Task: estimate the DFT (PBEsol) result for Pb4Mg4Te3SSe4 in No. 1.
Answer: cell volume (16 atoms) 414.9 Å³

Q: What does DFT (r2SCAN) give for ZnMg2BN3 in No. 194?
A: The unit cell volume (14 atoms) is 169.1 Å³.

Q: What does PET-OMat-S (machine-learned potential) give for Fe2RuZr3 in No. 123?
A: The unit cell volume (6 atoms) is 98.85 Å³.

Q: What does rVV10 give for InSiS3 in No. 162?
A: The unit cell volume is 224.4 Å³ and the number of formula units Z is 2.

Task: estimate the DFT (r2SCAN) result for In6Au4Rb in No. 187.
Answer: unit-cell volume (Z = 1) 260.4 Å³ and volume per atom 23.67 Å³

Task: estimate the r²SCAN+rVV10 result for FePSe in No. 14.
Answer: cell volume 171.7 Å³ and number of formula units Z 4

Q: What does MACE-MPA-0 (a learned potential that was trained on PBE), at its own relaxed structure and not DFT's give for L12 PbPd3?
A: The volume of the conventional unit cell is 69.92 Å³ and the number of atoms in the cell is 4.

Task: estimate the PET-OMat-S (machine-learned potential) result for Ge3SeTe2 in P3m1.
Answer: unit cell volume 160.9 Å³ and number of atoms in the cell 6

Task: estimate the DFT (r2SCAN) result for RbInBr6 in P1.
Answer: unit cell volume (8 atoms) 326.0 Å³ and volume per atom 40.75 Å³

Q: What does PBE+D3(BJ) give for InBi2SbS6 in No. 160?
A: The cell volume (hexagonal axes) is 723.7 Å³ and the number of atoms in the cell is 30.

Q: What does PBE+D3 give for Os2Si3 in No. 60?
A: The unit cell volume is 555.2 Å³ and the number of atoms in the cell is 40.

Task: estimate the PET-OMat-S (machine-learned potential) result for In3GaP3Sb in No. 8.
Answer: unit cell volume 437.1 Å³ and number of atoms in the cell 16